First-principles data

With r²SCAN, we obtain for Cu9In4 with Au on 7 of 36 Cu sites and Al on 3 of 16 In sites (remark: it fails the test of stability) a relative formation volume of -7.46 %, a heat of formation of -0.0959 eV/atom and an E(compound) − E(competing phases) of 0.069 eV/atom.
With PBEsol+DMFT, we obtain for Co4Ni3 (Immm, orthorhombic) a Sommerfeld coefficient γ of 122.85 mJ/(mol K²).
With r²SCAN, we obtain for Ru6AlSi5 (Immm, orthorhombic) an energy above the ground-state hull of 0.0 meV atom⁻¹, a cohesive energy (E_coh) of 6.10 eV per atom, a D(E_F) of 0.16 per eV per atom, a band value of the electronic specific heat coefficient of 4.4 mJ/(mol K²) and a density of 8.61 g/cc.
Calculations on Na2CrH2F8 (C2/m, monoclinic) with r2SCAN+U yield a heat capacity at 50 K and constant volume of 49 J/(mol K), a heat capacity at 100 K and constant volume of 125 J/(mol K), a heat capacity at 200 K and constant volume of 204 J/(mol K), a heat capacity at 298 K and constant volume of 243 J/(mol K), a heat capacity at 600 K and constant volume of 286 J/(mol K) and a heat capacity at 1000 K and constant volume of 303 J/(mol K).
With PBEsol+DMFT, we obtain for Ti3In (P4/mmm, tetragonal) a Sommerfeld coefficient γ of 20.092 mJ/(mol K²).
With r2SCAN, quasi-harmonic to first order, at constant pressure, with the electrons' part, if any, we obtain for GdB2C2 (P4/mbm, tetragonal) a r2SCAN isobaric heat capacity at 300 K of 72.5 J/(mol K).
Calculations on MoCr2Si (Ama2, orthorhombic) with r²SCAN yield an energy above the ground-state hull of 64 meV atom⁻¹, a cohesive energy (E_coh) of 4.49 eV per atom, a D(E_F) of 0.52 per eV per atom, a band value of the electronic specific heat coefficient of 4.88 mJ/(mol K²) and a density of 7.44 g/cc.
Calculations on glassy W-Y-N (15 at.% Y and 13 at.% N, balance W) with r²SCAN (remark: a learned potential made the glass; the alloy has partly unmixed) yield a total DOS at the Fermi level of 0.61 per eV per atom and a bare Sommerfeld coefficient of 1.7 ×10⁻⁴ k_B/K per atom.
Calculations on Ba2CuAuO4 (P4/mmm, tetragonal) with PBEsol+DMFT yield a Sommerfeld coefficient γ of 22.664 mJ/(mol K²).
With r²SCAN, we obtain for Ti4PdSi (P4/mcc) an energy above the ground-state hull of 90 meV atom⁻¹, a cohesive energy (E_coh) of 5.08 eV per atom, a D(E_F) of 0.63 per eV per atom, a band value of the electronic specific heat coefficient of 8.88 mJ/(mol K²) and a density of 5.55 g/cc.
With r²SCAN, we obtain for Sr3Pt2Ga4 (C2/m, monoclinic) an energy above the ground-state hull of 44 meV atom⁻¹, a cohesive energy (E_coh) of 3.89 eV per atom, a D(E_F) of 0.60 per eV per atom, a band value of the electronic specific heat coefficient of 12.60 mJ/(mol K²), a density of 6.99 g/cc and a formation energy with SOC of -0.754 eV per atom.
Calculations on Ba4CaMn2MoO12 (R3m) with r2SCAN+U yield a heat capacity at 50 K and constant volume of 98 J/(mol K), a heat capacity at 100 K and constant volume of 200 J/(mol K), a heat capacity at 200 K and constant volume of 330 J/(mol K), a heat capacity at 298 K and constant volume of 398 J/(mol K), a heat capacity at 600 K and constant volume of 468 J/(mol K) and a heat capacity at 1000 K and constant volume of 486 J/(mol K).